- Ca2Ge7O16 in P-4b2, Ge vacancy, site 2d at 0 0.5 0.5: r2SCAN with HSE06 band edges (remark: further charges may be stable) (1+/2+) level relative to the valence band maximum 0.98 eV, (1+/2+) level's depth below the conduction band minimum 4.07 eV, (0/1+) level relative to the valence band maximum 1.59 eV, (0/1+) level's depth below the conduction band minimum 3.47 eV, (2-/0) level relative to the valence band maximum 3.06 eV, (2-/0) level's depth below the conduction band minimum 2.00 eV
- YSO in Cmce: PET-MAD-S 1.6+D3(BJ) (machine-learned potential) lowest zone-center optical phonon frequency (negative if imaginary) 118.3 cm⁻¹, average κL at 300 K 6.888 W m⁻¹ K⁻¹, orientation-averaged phonon thermal conductivity at 300 K for isotopically pure material 6.910 W m⁻¹ K⁻¹